Calculated properties

r2SCAN+rVV10 gives Cs3Rb3CdI8 (R-3m) a number of 5p electrons per cesium atom in filled states of 6.0, an occupied Cs 5p band center relative to the valence band maximum of -7.04 eV, a number of 4p electrons per rubidium atom in filled states of 6.0, an occupied Rb 4p band center relative to the valence band maximum of -9.51 eV, a number of 4d electrons per cadmium atom in filled states of 10 and an occupied Cd 4d band center relative to the valence band maximum of -7.16 eV. r2SCAN meta-GGA gives TaNi9Ga2 (P4/mmm, no. 123) a number of 5d electrons per tantalum atom in filled states of 4.1, a band center ε_5d − E_F of occupied Ta states of -3.65 eV, a number of 3d electrons per nickel atom in filled states of 8.8, a band center ε_3d − E_F of occupied Ni states of -2.04 eV, a number of 4s electrons per gallium atom in filled states of 1.3 and a band center ε_4s − E_F of occupied Ga states of -7.48 eV. r2SCAN meta-GGA gives LiYSe2 (R-3m, no. 166) a number of 4d electrons per yttrium atom in filled states of 1.8, a number of 4p electrons per selenium atom in filled states of 4.9 and an occupied Se 4p band center relative to the valence band maximum of -1.86 eV. r2SCAN meta-GGA gives Ti3Mn5B2 (P4/mbm, no. 127) a number of 3d electrons per titanium atom in filled states of 2.9, a band center ε_3d − E_F of occupied Ti states of -1.82 eV, a number of 3d electrons per manganese atom in filled states of 5.8, a band center ε_3d − E_F of occupied Mn states of -2.35 eV, a number of 2p electrons per boron atom in filled states of 2.8 and a band center ε_2p − E_F of occupied B states of -3.78 eV. r2SCAN+U gives Ca2LaMoO6 (P21/c, no. 14) a number of 2p electrons per oxygen atom in filled states of 5.0 and an occupied O 2p band center relative to the valence band maximum of -3.45 eV. r2SCAN meta-GGA predicts that BaMgPd (Pnma, no. 62) has a number of 5p electrons per barium atom in filled states of 6.0, a band center ε_5p − E_F of occupied Ba states of -13.99 eV, a number of 4d electrons per palladium atom in filled states of 9.7 and a band center ε_4d − E_F of occupied Pd states of -2.86 eV. r2SCAN meta-GGA gives Ce2SnO2 (I4/mmm, no. 139) a number of 5d electrons per cerium atom in filled states of 1.5, a band center ε_5d − E_F of occupied Ce states of -4.34 eV, a number of 4f electrons per cerium atom in filled states of 1.1, a band center ε_4f − E_F of occupied Ce states of -1.03 eV, a number of 5s electrons per tin atom in filled states of 1.5 and a band center ε_5s − E_F of occupied Sn states of -6.84 eV. r2SCAN meta-GGA predicts that Pt3Al (Pm-3m) has a number of 5d electrons per platinum atom in filled states of 8.9, a band center ε_5d − E_F of occupied Pt states of -3.62 eV, a number of 3p electrons per aluminum atom in filled states of 2.1 and a band center ε_3p − E_F of occupied Al states of -5.02 eV. r2SCAN+rVV10 gives Ba2AcPaAs4 (P2/m, no. 10) a number of 5f electrons per protactinium atom in filled states of 1.6, an occupied Pa 5f band center relative to the valence band maximum of -0.98 eV, a number of 4s electrons per arsenic atom in filled states of 1.6, an occupied As 4s band center relative to the valence band maximum of -9.47 eV, a number of 4p electrons per arsenic atom in filled states of 4.1 and an occupied As 4p band center relative to the valence band maximum of -1.53 eV. r2SCAN+rVV10 gives C5H5AgN2O4 (C2/c) a number of 2p electrons per nitrogen atom in filled states of 2.7, an occupied N 2p band center relative to the valence band maximum of -7.79 eV, a number of 1s electrons per hydrogen atom in filled states of 0.7 and an occupied H 1s band center relative to the valence band maximum of -7.04 eV. r2SCAN+rVV10 predicts that Sr3SiH2 (Cmcm, no. 63) has a number of 3p electrons per silicon atom in filled states of 4.3, an occupied Si 3p band center relative to the valence band maximum of -0.58 eV, a number of 1s electrons per hydrogen atom in filled states of 1.6 and an occupied H 1s band center relative to the valence band maximum of -3.50 eV. r2SCAN+rVV10 gives Li2Pb2US6 (C2/m) a number of 6s electrons per lead atom in filled states of 1.9, an occupied Pb 6s band center relative to the valence band maximum of -6.21 eV, a number of 6p electrons per lead atom in filled states of 1.5, a number of 6d electrons per uranium atom in filled states of 2.9, a number of 5f electrons per uranium atom in filled states of 2.8 and an occupied U 5f band center relative to the valence band maximum of -1.13 eV. r2SCAN meta-GGA gives La6Co13Sb (I4/mcm) a number of 5s electrons per antimony atom in filled states of 1.5, a band center ε_5s − E_F of occupied Sb states of -9.48 eV, a number of 5p electrons per antimony atom in filled states of 3.7 and a band center ε_5p − E_F of occupied Sb states of -2.77 eV. r2SCAN meta-GGA gives CsKSiO3 (P-1, no. 2) a number of 2p electrons per oxygen atom in filled states of 5.2 and an occupied O 2p band center relative to the valence band maximum of -1.98 eV. r2SCAN+rVV10 gives Cs4CuAuP2 (C2/m, no. 12) a number of 5p electrons per cesium atom in filled states of 5.9, an occupied Cs 5p band center relative to the valence band maximum of -10.14 eV, a number of 3d electrons per copper atom in filled states of 9.8, an occupied Cu 3d band center relative to the valence band maximum of -2.28 eV, a number of 5d electrons per gold atom in filled states of 9.7 and an occupied Au 5d band center relative to the valence band maximum of -4.22 eV. r2SCAN+rVV10 predicts that C19H12O2S2 (C2/c, no. 15) has a number of 2p electrons per carbon atom in filled states of 2.8, an occupied C 2p band center relative to the valence band maximum of -4.99 eV, a number of 1s electrons per hydrogen atom in filled states of 0.7, an occupied H 1s band center relative to the valence band maximum of -5.87 eV, a number of 2p electrons per oxygen atom in filled states of 4.6 and an occupied O 2p band center relative to the valence band maximum of -2.90 eV.